formula; space group; method; conduction-band effective mass along the lightest axis [m_e]; maximum electron effective mass m*e,max over all directions [m_e]; density of states effective mass for electrons [m_e]; CB effective density of states at 300 K [cm⁻³]; hole effective mass mh* [m_e]; effective mass of holes mh along the lowest-mass direction [m_e]
TaScN2; P63/mmc; HSE06 + spin-orbit coupling; 0.22; 0.50; 0.98; 2.4e+19; 0.067; 0.046
CdHg2TeSe2; Cmc21; HSE06 + spin-orbit coupling; 0.040; 0.051; 0.040; 2e+17; 0.80; 0.66